When molybdenum(VI) dichloride dioxide in Fmm2 is calculated with r²SCAN+rVV10, the total magnetic moment is 0.00 μB/formula unit.

We ran r²SCAN on Cu1 Ga1 O3 S1 Sr2 in P4/nmm and found that its net magnetic moment per formula unit is 0.00 μB.

When Nb4 Pt5 Sn5 in I-4 is calculated with r²SCAN, the magnetic moment is 0.00 μB per formula unit.

We ran r²SCAN on LaNiGeN in P4/nmm (remark: the magnetic order is undecided) and found that its total magnetic moment is 0.00 μB per formula unit.

We ran r²SCAN on Co6Ga5Al in Cmmm and found that its net magnetic moment is 0.00 μB per formula unit.

We ran GGA-PBE on Cs2 In1 Na3 Te4 in C222 and found that its total spin moment per formula unit is 0.00 μB.

We ran r²SCAN on spinel Co2FeS4 (remark: the magnetic order is undecided) and found that its net magnetic moment is 0.00 μB/formula unit.

When Ca3 Mn1 Re1 Se7 in I4mm is calculated with GGA-PBEsol (remark: another spin order may be lower), the total spin moment is 4.14 μB per formula unit.